Calculated properties

When Ge3Si [No. 160] is calculated with DFT (PBEsol), the conventional cell volume (hexagonal axes) is 270.4 Å³ and the number of atoms in the cell is 12. We ran r2SCAN meta-GGA on Ho2MgNi2 [No. 127] and found that its conventional cell volume is 195.7 Å³ and its number of formula units Z is 2. When FeReF7 [P1] is calculated with r2SCAN+U+rVV10, the conventional cell volume (9 atoms) is 108.3 Å³. We ran r2SCAN+U on Sr2CoSbO6 [No. 139] and found that its conventional cell volume (20 atoms) is 248.0 Å³. We ran PET-OMAD-S+D3(BJ) (machine-learned potential) on Sc2InAlGaN5 [Cm] and found that its conventional cell volume is 207.6 Å³, its number of formula units Z is 2 and its volume per atom is 10.38 Å³. When KRuO3 [R-3] is calculated with r2SCAN meta-GGA, the conventional cell volume (hexagonal axes) is 431.1 Å³ and the number of formula units Z is 6. We ran GFN1-xTB (tight binding) on Al3BP4 [No. 215] and found that its conventional cell volume (8 atoms) is 152.3 Å³. When NbSe2I2 [No. 12] is calculated with r2SCAN+rVV10, the conventional cell volume (Z = 4) is 790.0 Å³. We ran DFT (PBEsol) on petedunnite (CaZnSi2O6) [C2/c] and found that its conventional cell volume (40 atoms) is 445.0 Å³. We ran r2SCAN meta-GGA on Li2AgSn2 [I41/amd] and found that its conventional cell volume (Z = 4) is 420.6 Å³. When La2GeMoO8 [I-4] is calculated with HSE06 hybrid DFT, the conventional cell volume is 326.3 Å³, the number of formula units Z is 2 and the volume per atom is 13.59 Å³. We ran r2SCAN meta-GGA on Nb2RuAg [No. 123] and found that its conventional cell volume (4 atoms) is 65.23 Å³.